formula & symmetry & case & method & remark & result \\
\hline
KEuFe$_4$P$_4$ & P4/mmm & - & r2SCAN & - & ω$_p$ 1.07 eV; v$_F$,rms 1.02 ×10⁵ m/s; product of resistivity and mean free path 48.5 ×10⁻¹⁶ Ω m²; minimum plasma energy ħω_p 0.69 eV; ω$_p$,max 1.21 eV; resistivity × MFP along the best axis 38.8 ×10⁻¹⁶ Ω m² \\
LaYAl6 & P-6m2 & - & r2SCAN & - & cell volume per atom 21.0 A^3/atom \\
Tl2Ga2S3Te & P3m1 & at 1 GPa & MACE-MPA-0+D3(BJ) (machine-learned potential) & - & min. optical phonon freq. at Γ (imag. as negative) 13.39 cm⁻¹ \\
Sr$_2$Mg$_2$Ga & C2/c & - & r2SCAN & - & real relative permittivity (n² − k²) at 633 nm -9.0; Im(ε) at 633 nm 16 \\
Pb2MgS2Se & P-3m1 & - & r2SCAN & without LO-TO splitting & highest-frequency Γ mode without LO–TO splitting 254 cm⁻¹ \\
RbSbS$_2$ & P$\bar{1}$ & sulfur vacancy defect (Vac$_\text{S}$), crystallographic site 2i, (x, y, z) = (0.33, 0.98, 0.37) & r2SCAN+rVV10 with HSE06 band edges & further charges may be stable & emission bandwidth at 300 K for electron capture by a center of charge +1 0.43 eV \\
RbMn$_4$O$_8$ & P2$_1$/m & - & HSE06 & - & calculated bandgap energy 2.11 eV \\
Ti3AlC2 & P63/mmc & - & rev-vdW-DF2 & - & formation energy -0.84 eV/atom \\